DFT results

- Rb4CdP2 in R-3m: GGA-PBEsol cell volume (hexagonal axes) 821.5 Å³, number of formula units Z 3
- HgCdO2 in R-3m: r2SCANh cell volume (hexagonal axes) 195.7 Å³, number of formula units Z 3
- Tl2MnVCl6 in #225: r²SCAN cell volume 989.2 Å³, number of formula units Z 4
- HfO2 in #29: HSE cell volume (Z = 4) 133.6 Å³
- epsilon-TiH2: GGA-PBEsol cell volume (6 atoms) 41.76 Å³, volume per atom 6.960 Å³
- RhSn2 in #64: r²SCAN cell volume 492.7 Å³, number of atoms in the cell 24
- Al6As5N in #157: r²SCAN cell volume (12 atoms) 241.4 Å³
- CaY2Ag2Au in I4mm: MS-B86bl cell volume 582.3 Å³, number of atoms in the cell 24
- KAlGe in P-6m2: PBEsol+D3(BJ) cell volume (3 atoms) 81.67 Å³
- Cs2KAs in #194: r2SCAN+rVV10 cell volume (8 atoms) 342.6 Å³
- cubic Laves phase TiCo2: r²SCAN cell volume 284.7 Å³, number of formula units Z 8, volume per atom 11.86 Å³
- K3Ag2Cl5 in #44: r2SCAN+rVV10 cell volume 522.8 Å³, number of atoms in the cell 20, volume per atom 26.14 Å³
- Ti6VMn6Fe2Ga2Si in #12: r²SCAN cell volume 500.0 Å³, number of atoms in the cell 36
- BaSrAuGe2Si in Fmmm: r²SCAN cell volume 1246 Å³, number of formula units Z 8
- Al3CrO6 in #146: r2SCAN+U cell volume (hexagonal axes) 264.6 Å³, number of formula units Z 3
- Li2RhAl in #216: r²SCAN cell volume (Z = 4) 211.2 Å³
- vacancy-ordered double perovskite Cs2HfBr6: TM cell volume 1236 Å³, number of formula units Z 4
- Ba2Zr3O8 in #12: r²SCAN cell volume 433.0 Å³, number of atoms in the cell 26
- cotunnite-type CaH2 in Pnma: SevenNet-l3i5+D3(BJ) (machine-learned potential) cell volume 136.8 Å³, number of atoms in the cell 12, volume per atom 11.40 Å³
- Ti2W2C3 in #139: vdW-DF-cx cell volume (Z = 2) 159.6 Å³
- chalcopyrite CdSiSb2: PET-OMat-S (machine-learned potential) cell volume 500.8 Å³, number of formula units Z 4
- Ga2AlP3 in #156: PET-OMat-S (machine-learned potential) cell volume (6 atoms) 125.2 Å³
- Ca2HgSi in #225: r²SCAN cell volume 398.6 Å³, number of formula units Z 4
- RhCuSi in #62: r²SCAN cell volume 149.2 Å³, number of atoms in the cell 12, volume per atom 12.43 Å³